Computed values

* hexagonal SrIn₂As₂ (space group P6₃/mmc, no. 194): PBE conventional cell volume 293.5 Å³, number of formula units Z 2
* MnRh4Ge2 (space group R-3m): r2SCAN conventional cell volume (hexagonal axes) 304.7 Å³, number of formula units Z 3
* tetragonal MgHgZn₂S₄ (space group I4̄2m, no. 121): HSE06 conventional cell volume 352.0 Å³, number of formula units Z 2
* orthorhombic La₂PtCu₃ (space group Pmm2, no. 25): r2SCAN conventional cell volume (Z = 1) 126.9 Å³
* tetragonal Gd₃Al (space group P4mm, no. 99): PET-OMat-S (machine-learned potential) (remark: not the ground state) conventional cell volume 111.1 Å³, number of atoms in the cell 4
* dhcp Pd: PET-MAD-S 1.6 (machine-learned potential) conventional cell volume 59.78 Å³, number of atoms in the cell 4
* tetragonal Mg₅Y (space group P4/mmm, no. 123): PET-MAD-S 1.6 (machine-learned potential) conventional cell volume (Z = 1) 146.0 Å³, volume per atom 24.34 Å³
* monoclinic Na₂TiO₃ (space group C2/c, no. 15): r²SCAN+rVV10 conventional cell volume (Z = 4) 314.4 Å³
* orthorhombic antiperovskite Ca₃GeO (space group Pnma, no. 62): HSE06 conventional cell volume (Z = 4) 420.6 Å³
* orthorhombic CSi₄ (space group Imm2, no. 44): PBEsol conventional cell volume (20 atoms) 308.6 Å³
* hexagonal SbS (space group P6₃/mmc, no. 194): PBEsol conventional cell volume 86.68 Å³, number of formula units Z 2
* K2PtF6 (space group Fm-3m): r2SCAN conventional cell volume 558.7 Å³, number of formula units Z 4
* Ag2Ga4Al (space group R-3m): r2SCAN conventional cell volume (hexagonal axes) 362.5 Å³, number of atoms in the cell 21
* orthorhombic LiCoGe (space group Pnma, no. 62): r2SCAN conventional cell volume 164.5 Å³, number of formula units Z 4
* monoclinic AlGaO₃ (space group Cm, no. 8): PET-OMAD-S+D3(BJ) (machine-learned potential) conventional cell volume (20 atoms) 196.8 Å³
* Ta4InTe4Se4 (space group F-43m): r2SCAN conventional cell volume (Z = 4) 1375 Å³
* monoclinic W₃MoS₄Se₄ (space group Cm, no. 8): GFN1-xTB (tight binding) conventional cell volume 432.9 Å³, number of formula units Z 2
* rhombohedral KBe₂BO₃F₂ (space group R32, no. 155): PBEsol conventional cell volume (hexagonal axes) 319.9 Å³, number of formula units Z 3
* BeMg3STe3 (space group R3m): LDA conventional cell volume (hexagonal axes, 24 atoms) 641.5 Å³
* Pb2SnIF5 (space group Cm): r2SCAN conventional cell volume (18 atoms) 362.3 Å³
* tetragonal ZnAl₂SiN₄ (space group I4̄2m, no. 121): HSE06 conventional cell volume 165.0 Å³, number of formula units Z 2, volume per atom 10.31 Å³
* orthorhombic Cu₂NiO₃ (space group Pmmn, no. 59): r2SCAN conventional cell volume 117.0 Å³, number of atoms in the cell 12, volume per atom 9.750 Å³
* HP-Bi₂O₃ (space group P31c, no. 159): HSE06 conventional cell volume (Z = 4) 325.8 Å³
* Cu: LDA conventional cell volume 43.12 Å³, number of atoms in the cell 4, volume per atom 10.78 Å³